Calculated properties

C$_{15}$H$_{12}$N$_{2}$O$_{2}$ (Cc) by r2SCAN+rVV10 → C 2p orbital occupancy per atom 2.7, mean energy of the filled carbon 2p states measured from the valence band edge -5.18 eV, H 1s orbital occupancy per atom 0.7, mean energy of the filled hydrogen 1s states measured from the valence band edge -5.98 eV, O 2p orbital occupancy per atom 4.4, mean energy of the filled oxygen 2p states measured from the valence band edge -5.12 eV
Lu$_{2}$Zr$_{2}$O$_{7}$ (C2/m) by r2SCAN → Lu 5d orbital occupancy per atom 1.2, mean energy of the filled lutetium 5d states measured from the valence band edge -2.27 eV, Lu 4f orbital occupancy per atom 14, mean energy of the filled lutetium 4f states measured from the valence band edge -1.45 eV, Zr 4d orbital occupancy per atom 1.8, mean energy of the filled zirconium 4d states measured from the valence band edge -2.52 eV
Ti$_{4}$Ni$_{2}$Al$_{5}$ (P2/m) by r2SCAN → Ti 3d orbital occupancy per atom 3.0, barycentre of the filled part of the Ti 3d band referenced to the Fermi energy -1.95 eV, Ni 3d orbital occupancy per atom 8.8, barycentre of the filled part of the Ni 3d band referenced to the Fermi energy -2.78 eV, Al 3p orbital occupancy per atom 2.4, barycentre of the filled part of the Al 3p band referenced to the Fermi energy -3.14 eV
LaY$_{2}$Mg$_{3}$Ir$_{3}$ (Amm2) by r2SCAN → Ir 5d orbital occupancy per atom 8.4, barycentre of the filled part of the Ir 5d band referenced to the Fermi energy -2.37 eV
YPt$_{3}$Ga$_{3}$ (R-3) by r2SCAN → Y 4d orbital occupancy per atom 2.1, barycentre of the filled part of the Y 4d band referenced to the Fermi energy -3.21 eV, Pt 5d orbital occupancy per atom 8.9, barycentre of the filled part of the Pt 5d band referenced to the Fermi energy -3.81 eV, Ga 4s orbital occupancy per atom 1.1, barycentre of the filled part of the Ga 4s band referenced to the Fermi energy -7.11 eV
C$_{24}$H$_{30}$B$_{2}$N$_{2}$O$_{2}$ (P-1) by r2SCAN+rVV10 → O 2p orbital occupancy per atom 4.6, mean energy of the filled oxygen 2p states measured from the valence band edge -4.61 eV, N 2p orbital occupancy per atom 3.2, mean energy of the filled nitrogen 2p states measured from the valence band edge -6.26 eV
Pd$_{3}$Pt$_{2}$Zn$_{3}$ (Immm) by r2SCAN → Pd 4d orbital occupancy per atom 9.5, barycentre of the filled part of the Pd 4d band referenced to the Fermi energy -2.99 eV, Pt 5d orbital occupancy per atom 9.2, barycentre of the filled part of the Pt 5d band referenced to the Fermi energy -3.11 eV, Zn 3d orbital occupancy per atom 10, barycentre of the filled part of the Zn 3d band referenced to the Fermi energy -7.31 eV
CsNiRhBr6 (P312) by r2SCAN+U+rVV10 → Br 4p orbital occupancy per atom 5.4, mean energy of the filled bromine 4p states measured from the valence band edge -2.21 eV
Hf$_{2}$SiP$_{3}$ (P-4m2) by r2SCAN → Hf 5d orbital occupancy per atom 3.2, barycentre of the filled part of the Hf 5d band referenced to the Fermi energy -3.38 eV, Si 3p orbital occupancy per atom 2.7, P 3p orbital occupancy per atom 3.6, barycentre of the filled part of the P 3p band referenced to the Fermi energy -3.50 eV
Y3AsP2 (I4/mmm) by r2SCAN → Y 4d orbital occupancy per atom 1.9, As 4s orbital occupancy per atom 1.5, barycentre of the filled part of the As 4s band referenced to the Fermi energy -10.32 eV, As 4p orbital occupancy per atom 4.0, barycentre of the filled part of the As 4p band referenced to the Fermi energy -2.19 eV, P 3p orbital occupancy per atom 4.0
La$_{4}$GeAs$_{2}$Te (P2/m) by r2SCAN+rVV10 → La 5d orbital occupancy per atom 2.0, La 4f orbital occupancy per atom 0.2, barycentre of the filled part of the La 4f band referenced to the Fermi energy -1.51 eV, Ge 4s orbital occupancy per atom 1.4, barycentre of the filled part of the Ge 4s band referenced to the Fermi energy -7.14 eV, Ge 4p orbital occupancy per atom 3.1
NbPd2Ge3 (Pmc21) by r2SCAN → Ge 4p orbital occupancy per atom 2.6, barycentre of the filled part of the Ge 4p band referenced to the Fermi energy -3.29 eV
Ti$_{3}$Ru$_{4}$Ga (R-3m) by r2SCAN → Ti 3d orbital occupancy per atom 2.7, barycentre of the filled part of the Ti 3d band referenced to the Fermi energy -2.29 eV, Ru 4d orbital occupancy per atom 7.4, barycentre of the filled part of the Ru 4d band referenced to the Fermi energy -2.39 eV, Ga 4s orbital occupancy per atom 1.1, barycentre of the filled part of the Ga 4s band referenced to the Fermi energy -7.17 eV
AgCoTeO$_{6}$ (Cc) by r2SCAN+U → Te 5p orbital occupancy per atom 1.2, mean energy of the filled tellurium 5p states measured from the valence band edge -5.83 eV, O 2p orbital occupancy per atom 4.9, mean energy of the filled oxygen 2p states measured from the valence band edge -3.24 eV
Ba$_{3}$Ga$_{2}$SnSi (Imm2) by r2SCAN → Sn 5s orbital occupancy per atom 1.5, barycentre of the filled part of the Sn 5s band referenced to the Fermi energy -7.08 eV, Sn 5p orbital occupancy per atom 3.6, barycentre of the filled part of the Sn 5p band referenced to the Fermi energy -1.75 eV, Si 3p orbital occupancy per atom 3.6, barycentre of the filled part of the Si 3p band referenced to the Fermi energy -1.74 eV
Pd$_{5}$In (C2/m) by r2SCAN → Pd 4d orbital occupancy per atom 9.3, barycentre of the filled part of the Pd 4d band referenced to the Fermi energy -2.45 eV, In 5s orbital occupancy per atom 1.1, barycentre of the filled part of the In 5s band referenced to the Fermi energy -6.40 eV, In 5p orbital occupancy per atom 1.9, barycentre of the filled part of the In 5p band referenced to the Fermi energy -3.62 eV